Simulation summary

According to DFT (r2SCAN), Ir5Sc2B2P (P4/mbm, No. 127) has a wavelength (dip in reflectance) of 710 nm and a reflectance (dip in reflectance) of 46 %.
At the DFT (r2SCAN) level, AlGa3P4 (I-42m, No. 121) (remark: signs depend on the cell's orientation) shows a piezoelectric stress coefficient (e14) of 0.10 C/m² and a piezoelectric stress coefficient (e36) of 0.10 C/m².
At the r²SCAN+rVV10 shifted to the HSE06 gap level, PbPuBr6 (C2/m) shows a refractive index at long wavelengths of 2.15, an electronic permittivity of 4.62, a refractive index at 589 nm of 2.17, a birefringence at long wavelengths of 0.238, a birefringence at 589 nm of 0.230 and an onset of direct absorption at 1 per μm of 1.56 eV.
According to DFT (r2SCAN), Cu2Y2O5 (Pna21, No. 33) has an elastic constant (C11) of 222 GPa, an elastic constant (C12) of 76.5 GPa, an elastic constant (C13) of 110 GPa, an elastic constant (C22) of 196 GPa, an elastic constant (C23) of 86.3 GPa and an elastic constant (C33) of 217 GPa.
According to G0W0 from r²SCAN, Si3H4 (I-42d, No. 122) has a least direct gap by G0W0 from r2SCAN of 5.16 eV and an excess of the least direct gap over the band gap by G0W0 from r2SCAN of 0.14 eV.
At the DFT (r2SCAN) level, CaSc3Pd4 (R-3m) shows a unscreened plasma energy of free electrons of 5.37 eV, a least unscreened plasma energy over polarisations of 4.98 eV, a lowest plasmon of 10.65 eV, a plasmonic quality −ε1/ε2 at 633 nm of 0.81, a sunlight absorbed by an opaque piece of 36 % and a daylight through a 10 nm film of 49 %.
At the DFT (r2SCAN) level, AlCu3Sr2Ge4 (P-4m2, No. 115) shows a colour CIELAB (L*) of 70, a colour CIELAB (a*) of 3, a colour CIELAB (b*) of -5 and a colour CIELAB (C*) of 5.
According to HSEsol, a (010) thin film of Rh3Mn2Ge (about 13 Å thick (on the ordered crystal's own axes), with Cr for the outermost Mn) has a work function of 4.6 eV.
At the r²SCAN + spin-orbit coupling level, HgCd7Te8 (F-43m) (remark: The undoped crystal's own electrons and holes change the coefficient by 10 μV/K or more up to 10¹⁸ per cm³ at 900 K, and the second set's often at heavier doping and lower temperature too. Those values hang on the gap, and on giving electrons and holes the same relaxation time. r2SCAN usually makes a gap too narrow. HSE06 gives these bands a gap of 1.00 eV) shows a undoped conductivity over relaxation time (600 K) of 0.0064 ×10¹⁸ per Ω m s and a undoped conductivity over relaxation time (900 K) of 0.088 ×10¹⁸ per Ω m s.
According to DFT (PBEsol), Heusler AlCu2Ti (+0.8% biaxial strain in the (001) plane) has a lowest optical phonon at the zone centre (negative if imaginary) of 141.0 cm⁻¹.
At the r²SCAN+U level, NbCu2NdSr2O8 (I4/mcm, No. 140) shows a formation energy of -2.7 eV per atom.
According to r²SCAN+rVV10 shifted to the HSE06 gap, CdF4 (C2/m, No. 12) has a refractive index at 589 nm (at 55° from a) of 1.45, a refractive index at 589 nm (along b) of 1.48 and a refractive index at 589 nm (at 33° from c) of 1.81.
According to HSE06 + spin-orbit coupling, p-type carriers in AlAsS3 (C2/m, No. 12) has a Seebeck coefficient at 900 K (doping 1e+18 per cm³) of 741 μV/K, a Seebeck coefficient at 900 K (doping 1e+19 per cm³) of 542 μV/K, a Seebeck coefficient at 900 K (doping 1e+20 per cm³) of 344 μV/K and a Seebeck coefficient at 900 K (doping 1e+21 per cm³) of 150 μV/K.
According to r²SCAN+rVV10, Sr3Sb2Te2S4 (R-3m, No. 166) has a hydrostatic bulk modulus of 37.9 GPa.
At the DFT (r2SCAN) level, SnMgEr (I4/mmm, No. 139) shows an electron phonon coupling lambda of 0.21, a three lowest branches share of lambda of 18 %, a superconducting temperature without 4f moments of 0.00 K, a superconducting temperature anisotropic without 4f moments of 0.00 K, a Sommerfeld coefficient with phonon enhancement of 2.9 mJ/(K² mol of formula units) and a states of both spins at Fermi level of 0.34 per eV per atom.
According to DFT (r2SCAN), GaPt9Hf2 (P4/mmm, No. 123) has a states at the Fermi level per eV per atom of its element (Hf 5d) of 0.070, a states at the Fermi level per eV per atom of its element (Pt 5d) of 0.40, a states at the Fermi level per eV per atom of its element (Ga 4s) of 0.009 and a states at the Fermi level per eV per atom of its element (Ga 4p) of 0.071.